[PET-OMat-S (machine-learned potential)] cubic ZrN, -2.25% biaxial strain in the (001) plane, other dimensions held: lowest optical phonon at the zone centre (negative if imaginary) = 464.1 cm⁻¹
[HSE06] LiAgPo (F-43m): computed band gap = 0.46 eV
[r²SCAN] rhombohedral K2Ga2As2O7 (R-3m): formation energy = -1.82 eV per atom
[PBEsol] tetragonal Mg5InGa (P4/mmm), wavelength: 250, thickness: 10: least plasma energy over polarisations = 5.20 eV, ratio of the second-greatest to the greatest of the three principal plasma energies = 1, reflectance at 250 nm = 85 %, plasmonic quality −ε1/ε2 at 250 nm = 4.29, lightness L* = 92, redness a* = -1
[PET-OMAD-S (machine-learned potential)] B2 RhAl: volume = 13.1 Å³ per atom
[PET-MAD-S 1.6+D3(BJ) (machine-learned potential)] Mg3Sb2 (P-3m1), -1.5% uniaxial strain along [11-20]: lowest optical phonon at the zone centre (negative if imaginary) = 79.90 cm⁻¹
[r²SCAN] orthorhombic Ba2MgO3 (Immm): shear modulus = 39 GPa, Young's modulus = 102 GPa
[VASP (PBEsol with hybrid band edges)] InSe–20% GaSe solid solution with 10^17.6 cm⁻³ Cd doping, grown at 650 °C (anion share 0.72) (remark: in holes, at the solubility limit): log10 of the doping limit per cm³ = 15.90
[PBEsol] trigonal Ir2RhAg (P3m1): density = 17.04 g/cm³, mean distance to the nearest neighbour = 2.676 Å, lattice constant a = 2.720 Å, lattice constant c = 9.049 Å, mean distance from the Ir site to its 12 nearest neighbours = 2.717 Å
[r2SCAN+rVV10] orthorhombic K2PdTe2 (Immm): volume = 31.9 Å³ per atom
[PBEsol] tetragonal Ga2AlP2N (I-4m2): hole mass (harmonic mean over directions) = 0.257 m_e, shear modulus (Hill average) = 56.31 GPa, Young's modulus (Hill average) = 143.3 GPa, elastic constant C11 = 195.3 GPa, elastic constant C12 = 42.56 GPa
[PBE+D3(BJ)] MnBiInTe4 (R3m), sheet, 1 layer: cleavage energy = 0.47 J/m²
[HSE06] monoclinic ZrSnS2Se2 (Pm), 2D sheet, 3 layers (remark: doubtful: the gap is so narrow that the bands may be crossed or inverted): computed smallest direct gap = 0.864 eV
[PBE] cubic IrAg3N (Pm-3m): computed band gap = 0.00 eV
[PBE+D3(BJ)] trigonal TiSSe (P3m1), 2D sheet, 2 layers: cleavage energy = 0.56 J/m²
[PBE] rhombohedral Zr2Fe14Co3 (R-3m): formation energy = -0.06 eV per atom